Calculated properties

Task: estimate the r2SCAN meta-GGA result for a (001) slab of Cs3La(N3)6 (space group No. 2) (N-terminated, with N and CsN beneath).
Answer: surface energy 0.16 J/m2

Q: What does r2SCAN meta-GGA give for the (001) surface of Ti2Ge3Si (space group Pmma) (ending in Ge over Ti, pattern: 1 of 2 that end so)?
A: The outer atoms move out from slab middle (Ge) is -0.07 Å.

Task: estimate the r2SCAN+rVV10 result for PtSnS4 (space group No. 12).
Answer: hole mass (at 3° from the normal to the bc plane) 0.49 m_e, hole mass (along b) 0.82 m_e and hole mass (at 3° from c) 1.7 m_e

Task: estimate the GGA-PBEsol result for SrRuNi (space group No. 74).
Answer: lowest optical phonon at the zone centre (negative if imaginary) 54.93 cm⁻¹

Q: What does r2SCAN meta-GGA give for ZnGeAsP (space group No. 9) (remark: signs depend on the cell's orientation)?
A: The Pockels coefficient (r23) is -3.16 pm/V, the Pockels coefficient (r13) is 3.15 pm/V, the Pockels coefficient (r42) is -3.06 pm/V, the Pockels coefficient (r51) is 3.04 pm/V, the Pockels coefficient (r11) is -0.63 pm/V and the Pockels coefficient (r21) is 0.25 pm/V.

Q: What does r2SCAN+rVV10 give for C11H11NO2 (space group No. 11)?
A: The volume is 8.9 Å³/atom.

Q: What does r2SCAN meta-GGA give for Sr3LaCu2O8 (space group No. 38)?
A: The interband ε2 (3 eV) is 1.5 and the interband ε2 (5 eV) is 0.30.

Task: estimate the r2SCAN meta-GGA result for Ti4VRh3 (space group No. 139).
Answer: electrons per atom (filled shells, Ti 3d) 2.8, band centre from the Fermi level (filled shells, Ti 3d) -2.24 eV, electrons per atom (filled shells, V 3d) 4.1, band centre from the Fermi level (filled shells, V 3d) -0.99 eV, electrons per atom (filled shells, Rh 4d) 8.3 and band centre from the Fermi level (filled shells, Rh 4d) -3.59 eV

Task: estimate the r2SCAN+U result for AgNi2F6 (space group No. 136).
Answer: hole mass (in the ab plane) 34 m_e

Task: estimate the a dielectric-dependent hybrid + spin-orbit coupling result for the interface of β-(InxGa1−x)2O3 (x = 0.125) with β-(InxGa1−x)2O3 (x = 0.25), pseudomorphic on β-In0.5Ga1.5O3(010) (remark: this method failed a lab check: barrier for holes).
Answer: hole barrier from the first layer into the second -0.0163 eV

Q: What does HSE06 + spin-orbit coupling give for conduction electrons in tetragonal yttrium orthoniobate (space group No. 88)?
A: The Seebeck coefficient at 900 K (doping 1e+18 per cm³) is -827 μV/K, the Seebeck coefficient at 900 K (doping 1e+19 per cm³) is -629 μV/K, the Seebeck coefficient at 900 K (doping 1e+20 per cm³) is -430 μV/K and the Seebeck coefficient at 900 K (doping 1e+21 per cm³) is -232 μV/K.

Q: What does r2SCAN+rVV10 give for ordered CdTe0.75S0.25 (space group No. 25) (300 K)?
A: The frequency below which heat is carried in 100 nm grains (50%) is 30 cm-1 and the frequency below which heat is carried in 100 nm grains (90%) is 84 cm-1.

Q: What does LAK give for Ca4Al6WO16 (space group No. 217)?
A: The isotropic shear modulus is 37.7 GPa, the isotropic Young's modulus is 99.3 GPa, the isotropic Poisson's ratio is 0.318, the elastic constant C11 is 117 GPa, the elastic constant C12 is 77.6 GPa and the elastic constant C13 is 77.6 GPa.

Task: estimate the r2SCAN meta-GGA result for Y2Ni4CuGa3 (space group No. 115).
Answer: field gradient Vzz (Y) 3.23 ×10²¹ V/m², field gradient's asymmetry (Y) 0.17, field gradient Vzz (Cu) -1.48 ×10²¹ V/m², field gradient's asymmetry (Cu) 0.00, quadrupole coupling size (Cu) 7.90 MHz and highest NQR line (Cu) 3.95 MHz

Task: estimate the r2SCAN+U+rVV10 result for MoBr2Cl2 (space group No. 12).
Answer: electron mass (along a) 1.6 m_e and electron mass (along b) 3.4 m_e

Q: What does HSE06 hybrid DFT give for a calcium-site vacancy in CaZn2Sb2 (space group No. 164)?
A: The transition level above valence band (0/-1) is 0.00 eV, the transition level below conduction band (0/-1) is 0.50 eV, the transition level above valence band (-1/-2) is 0.04 eV and the transition level below conduction band (-1/-2) is 0.47 eV.